DFT results

At the r2SCAN meta-GGA level, Rb2CsScF6 [I4/m] shows a unit cell volume of 409.5 Å³, a number of atoms in the cell of 20 and a volume per atom of 20.48 Å³.

At the PET-OMAD-S (machine-learned potential) level, AlSb [Cmcm] (remark: doubtful: it relaxed to a cell whose proportions differ from the given one's by over 8%) shows a unit cell volume (Z = 4) of 185.1 Å³.

According to r2SCAN meta-GGA, Lu [P63/mmc] has a volume of the unit cell of 57.99 Å³ and a number of atoms in the cell of 2.

According to r2SCAN meta-GGA, monoclinic Pt2Ge2TeSe [P2_1, no. 4] has a unit cell volume (12 atoms) of 236.6 Å³.

According to SevenNet-0+D3(BJ) (machine-learned potential), HfZr3S2Se6 [Pm] has a volume of the unit cell (12 atoms) of 283.1 Å³.

According to DFT (PBE), monoclinic Eu2(CN2)Cl2 [C2/m, no. 12] has a conventional cell volume (14 atoms) of 292.9 Å³.

According to r²SCAN+rVV10, trigonal In2Ge3SiS2 [P3m1, no. 156] has a unit cell volume of 193.8 Å³, a number of formula units Z of 1 and a volume per atom of 24.22 Å³.

According to r²SCAN+rVV10, triclinic CsTiSe2S [P-1, no. 2] has a cell volume V (Z = 2) of 301.7 Å³.

At the PW91 level, tetragonal tin dioxide [P4_2/nmc, no. 137] shows a unit cell volume (Z = 2) of 71.15 Å³.

According to BEEF-vdW, tetragonal NiRhCo8 [P4/m, no. 83] has a unit cell volume (Z = 1) of 114.4 Å³ and a volume per atom of 11.44 Å³.

At the PET-OMat-S (machine-learned potential) level, Y4Co3Ga [Pmm2] shows a unit cell volume of 168.9 Å³ and a number of formula units Z of 1.

At the MS-B86bl level, Cr6PdGa [Pm-3] shows a unit cell volume of 95.97 Å³ and a number of atoms in the cell of 8.

According to MACE-MPA-0+D3(BJ) (machine-learned potential), rhombohedral MgScAlO4 [R3m, no. 160] has a volume of the conventional unit cell (hexagonal axes) of 227.9 Å³ and a number of atoms in the cell of 21.

At the MACE-MPA-0 (machine-learned potential) level, tetragonal Sb3O4Br [P4/mmm, no. 123] shows a conventional cell volume of 136.3 Å³ and a number of formula units Z of 1.

According to SevenNet-l3i5 (machine-learned potential), CsPbIBr2 [P4/mmm] has a unit-cell volume (Z = 1) of 230.5 Å³ and a volume per atom of 46.10 Å³.

At the DFT-LDA level, tetragonal Cd2SiS4 [I-42m, no. 121] shows a cell volume V (Z = 2) of 320.5 Å³.